Formula	Space group	Case	experiment	Method	Remark	Result
SrWN3	P1, #1	conduction electrons	-	HSE06 + SOC	-	Seebeck coefficient at 900 K and a carrier concentration of 1e+18 cm⁻³ -714 μV K⁻¹; Seebeck coefficient at 900 K and a carrier concentration of 1e+19 cm⁻³ -516 μV K⁻¹; Seebeck coefficient at 900 K and a carrier concentration of 1e+20 cm⁻³ -319 μV K⁻¹; Seebeck coefficient at 900 K and a carrier concentration of 1e+21 cm⁻³ -126 μV K⁻¹
Ba5PdHf4O14	P4/m, #83	-	-	HSE06 hybrid DFT	-	calculated Eg^SOC 4.22 eV
NaPd4Tl6	I-42m, #121	-	-	r2SCAN meta-GGA	-	density 10.62 g/cm³; energy relative to competing phases 9 meV atom⁻¹; cohesive energy 2.92 eV/atom; DOS at the Fermi level 0.48 per eV per atom
zircon-type LuVO4	I41/amd, #141	-	band gap = 3.8 eV (single crystal)	DD-PBE0	-	calculated bandgap 5.10 eV
TiSi2(010) [Fddd] with a Nb4N5(100) [I4/m] overlayer	-	-	-	r2SCAN+rVV10	-	interfacial work of separation 2.41 J/m²; closest atomic contact across the interface 1.85 Å; work function of Nb4N5 minus that of TiSi2 -1.10 eV
chalcopyrite MgSiP2	-	positive charge carriers (holes)	-	HSE06 + SOC	-	Seebeck coefficient at 900 K and a carrier concentration of 1e+18 cm⁻³ 738 μV K⁻¹; Seebeck coefficient at 900 K and a carrier concentration of 1e+19 cm⁻³ 540 μV K⁻¹; Seebeck coefficient at 900 K and a carrier concentration of 1e+20 cm⁻³ 349 μV K⁻¹; Seebeck coefficient at 900 K and a carrier concentration of 1e+21 cm⁻³ 176 μV K⁻¹
NiV2S4	C2/m	-	-	HISS	doubtful: a missing or small moment may come from starting with too little spin, or none	density of electronic states g(E) within roughly 0.4 eV on either side of the Fermi level 0.175 states/eV per atom
Lu4N2S3	C2/m, #12	-	-	r2SCAN meta-GGA	-	splitting of the top two valence bands 0.59 eV
RbFeCl3·2H2O	Pcca	-	-	r2SCAN+U	-	hole effective mass along a 12 m_e
KF(100) [Fm-3m] on Bi2MoO6(100) [Pca21]	-	-	-	r2SCAN+rVV10 with HSE06 band edges	-	valence band step from Bi2MoO6 to KF -2.25 eV; conduction band step from Bi2MoO6 to KF 3.11 eV
cubic perovskite CsCdF3	Pm-3m, #221	-	-	r2SCAN meta-GGA	-	⟨V_Bader⟩(Cs) 31.6 Å^3; ⟨V_Bader⟩(Cd) 13.9 Å^3; ⟨V_Bader⟩(F) 14.7 Å^3
PdTeSe2	P2/c	-	-	r2SCAN meta-GGA	-	average Bader charge of Pd 0.28 e; average Bader charge of Te 0.16 e; average Bader charge of Se -0.22 e
BaAg2O2	I41/amd, #141	K-for-Ba substitution (K_Ba), equilibrated with the crystal's decomposition phases	-	r2SCAN with HSE06 band edges	-	formation energy E_f of the defect with charge 0 for a Fermi level at the top of the valence band 0.94 eV; formation energy E_f of the defect with charge -1 for a Fermi level at the top of the valence band 0.99 eV
(111) NaCuF3 surface	P21/c, #14	top layer 2 F, then F, from the bulk band edges	-	HSE06 hybrid DFT	-	surface EA 3.95 eV
Sc6Cu5Ga	Cmmm	-	-	r2SCAN meta-GGA	-	unscreened intraband plasma energy 3.90 eV; smallest eigenvalue of the unscreened plasma frequency tensor 3.82 eV; position of the lowest plasmon resonance 13.23 eV; plasmonic quality factor −ε1/ε2 at 633 nm 0.08; solar absorptance of an opaque sample 44 %; visible transmittance T_vis at a film thickness of 10 nm 45 %
Na2CdSiSeTe3	Cm	-	-	HSE06 hybrid DFT	-	ΔHf -0.65 eV/atom